compound; space group; experimental value; method; result
NiBBi; P-1; -; r²SCAN+rVV10; volume 16 Å³/atom
Cu₄Pd₂Sr₃; C2/m, No. 12; -; r2SCAN; resistivity times mean free path along worst axis 28.9 ×10⁻¹⁶ Ω m²
In₂Zn₂PtPdTi₂; P4̄m2, No. 115; -; PBEsol; density of states within about 0.2 eV of the Fermi level 0.514 states/eV per atom
La2ZrPt4Ge3; P-4m2; -; r2SCAN; "electrons per atom (filled shells, Pt 5d) 8.9; band centre from the Fermi level (filled shells, Pt 5d) -3.89 eV; electrons per atom (filled shells, Ge 4s) 1.4; band centre from the Fermi level (filled shells, Ge 4s) -9.28 eV; electrons per atom (filled shells, Ge 4p) 2.9; band centre from the Fermi level (filled shells, Ge 4p) -3.64 eV"
FeNaP₂O₇; P2₁/c, No. 14; Néel temperature = 29.2 K (monoclinic, zero applied field, Moessbauer spectroscopy); r²SCAN+U; "Neel temperature 33 K; mean field temperature 51 K; Curie Weiss temperature -59 K; magnon bandwidth 5.6 meV; fastest magnon speed 3.6 km/s; slowest magnon speed 0.76 km/s"
AlInAu₂Sr; I4̄m2, No. 119; -; r2SCAN; "unscreened plasma energy of free electrons 5.97 eV; least unscreened plasma energy over polarisations 5.06 eV; lowest plasmon 10.73 eV; plasmonic quality −ε1/ε2 at 633 nm 0.54; sunlight absorbed by an opaque piece 32 %; daylight through a 10 nm film 28 %"
IrTiF₅; P1̄, No. 2; -; r²SCAN+U+rVV10; net moment 0.0 μB/atom
ZnCu₃Ca₄; Pmm2, No. 25; -; r2SCAN; "elastic constant (C11) 49.7 GPa; elastic constant (C12) 28.9 GPa; elastic constant (C13) 31.9 GPa; elastic constant (C22) 66.6 GPa; elastic constant (C23) 30.7 GPa; elastic constant (C33) 45.7 GPa"